Simulation summary

Compound	Space group	Method	Result
Au₅PS₄Cl₂	Cm	r2SCAN+D4	unit cell volume (Z = 2) 538.2 Å³
thortveitite (Sc2Si2O7)	C2/m	DFT-LDA	unit cell volume 246.5 Å³; number of atoms in the cell 22
Hg₂SnF₆ (mercury tin fluoride)	P-31m	DFT (r2SCAN)	unit cell volume 149.5 Å³; number of atoms in the cell 9
ZrGeSi	F222	DFT-LDA	unit cell volume 397.8 Å³; number of formula units Z 8
InGa₂AlP₄ (indium gallium aluminum phosphide)	I-4	PET-OMat-S+D3(BJ) (machine-learned potential)	unit cell volume (16 atoms) 342.5 Å³
InGa₃SbAs₃	P3m1	DFT (r2SCAN)	unit cell volume 205.8 Å³; number of atoms in the cell 8; volume per atom 25.73 Å³
C₁₂H₈Br₂AgN₄	P-1	r2SCAN+D3(BJ)	unit cell volume 332.3 Å³; number of atoms in the cell 27
BaRuIrSi2	I-4m2	DFT (r2SCAN)	unit cell volume 203.7 Å³; number of atoms in the cell 10
Nb₂Fe₃Ru intermetallic	P6₃/mmc	DFT (r2SCAN)	unit cell volume (12 atoms) 169.6 Å³; volume per atom 14.13 Å³
La₃TeS₂	P-3m1	r2SCAN+rVV10	unit cell volume 167.3 Å³; number of formula units Z 1
InP (indium phosphide)	-	MACE-MPA-0 (machine-learned potential)	unit cell volume (Z = 4) 213.8 Å³
WAl₄ intermetallic	I4/m	DFT-LDA	unit cell volume 148.3 Å³; number of atoms in the cell 10; volume per atom 14.83 Å³
ScInN2	R3m	vdW-DF-cx	unit cell volume (hexagonal axes, 12 atoms) 181.5 Å³
V₂NiPd₆ intermetallic	Fmmm	DFT (r2SCAN)	unit cell volume (Z = 4) 507.6 Å³
LuB₂C₂	P4/mbm	DFT (r2SCAN)	unit cell volume (Z = 2) 96.80 Å³
hexagonal VB₂	-	optB86b-vdW	unit cell volume (Z = 1) 23.40 Å³; volume per atom 7.800 Å³
Ho₄OsCu₃ intermetallic	Cmmm	DFT (r2SCAN)	unit cell volume 320.0 Å³; number of formula units Z 2
Ti6CrAl5	P2/m	MACE-MPA-0 (machine-learned potential)	unit cell volume (Z = 1) 190.8 Å³
Ti8Rh7Al15	Imm2	DFT (r2SCAN)	unit cell volume (60 atoms) 897.6 Å³; volume per atom 14.96 Å³
Ba₅Ca₂ intermetallic	C2/c	DFT (r2SCAN)	unit cell volume (28 atoms) 1658 Å³
YPdAs	Pnma	PET-OMat-S (machine-learned potential)	unit cell volume (Z = 4) 233.7 Å³
Co₂Pt₂Ni₇ intermetallic	C2/m	PET-OMat-S (machine-learned potential)	unit cell volume 258.8 Å³; number of atoms in the cell 22
Hf₃Ge₂ (hafnium germanide)	P4/mbm	DFT (PBEsol)	unit cell volume (10 atoms) 183.2 Å³; volume per atom 18.32 Å³
BaGeF₄	P4/nmm	r2SCAN+rVV10	unit cell volume 184.9 Å³; number of atoms in the cell 12; volume per atom 15.41 Å³
SrNiZn₂ intermetallic	R3m	DFT (r2SCAN)	unit cell volume (hexagonal axes) 250.2 Å³; number of formula units Z 3
Ca2CdO3	P-3m1	DFT (PBEsol)	unit cell volume 80.19 Å³; number of formula units Z 1
CuRh₅Al₉ intermetallic	R3	DFT (r2SCAN)	unit cell volume (hexagonal axes) 684.7 Å³; number of formula units Z 3
Pt₃Pd₂Ge₂Si₃	Cmmm	DFT (PBEsol)	unit cell volume 293.4 Å³; number of formula units Z 2
Ag₃In₄Sn intermetallic	Pm	DFT (PBEsol)	unit cell volume (8 atoms) 177.8 Å³
LuBi2O4Br	P4/mmm	DFT (r2SCAN)	unit cell volume 137.3 Å³; number of atoms in the cell 8
Pb₂BeCd₃Se₆ (lead beryllium cadmium selenide)	P3m1	hybrid DFT (HSE06)	unit cell volume 358.9 Å³; number of formula units Z 1; volume per atom 29.91 Å³
Zn₄Cr₃Ti(P₂O₇)₄	P1	r2SCAN+U	unit cell volume (44 atoms) 489.7 Å³